Calculated properties

formula	space group	method	remark	result
NbAlN2Br2	Pm, #6	vdW-DF-cx	-	cell volume V 104.4 Å³; number of atoms in the cell 6
ZrNbMoIr	F-43m	TM	-	cell volume V 270.2 Å³; number of formula units Z 4; volume per atom 16.89 Å³
VRu2O5	P2_1/c, #14	r2SCAN+U	-	cell volume V 654.7 Å³; number of atoms in the cell 64
PbCaTe2	P4/mmm, #123	r2SCAN+rVV10	-	cell volume V 132.9 Å³; number of atoms in the cell 4
Al5AgNi2	Imm2, #44	EAM (force field)	doubtful: it relaxed to a cell whose proportions differ from the given one's by over 8%	cell volume V 247.6 Å³; number of formula units Z 2
Hf4ZrN5	I4/m	r2SCAN	-	cell volume V 233.6 Å³; number of formula units Z 2; volume per atom 11.68 Å³
ordered In0.5Ga0.5Sb	P3m1, #156	PBEsol	-	cell volume V 125.8 Å³; number of atoms in the cell 4; volume per atom 31.46 Å³
Ca3AsCl3	Pm-3m, #221	SCAN	-	cell volume V 188.0 Å³; number of formula units Z 1
Pd3P2S8	P-3m1, #164	r2SCAN+rVV10	-	cell volume V (13 atoms) 296.9 Å³; volume per atom 22.84 Å³
rock-salt BiNp	-	MACE-MPA-0 (machine-learned potential)	-	cell volume V 261.9 Å³; number of atoms in the cell 8; volume per atom 32.73 Å³
SbB2NAs2	Imm2, #44	SevenNet-l3i5 (machine-learned potential)	-	cell volume V 180.8 Å³; number of atoms in the cell 12; volume per atom 15.07 Å³
TlRbSe	R3m, #160	PBEsol	-	cell volume V (hexagonal axes) 325.5 Å³; number of atoms in the cell 9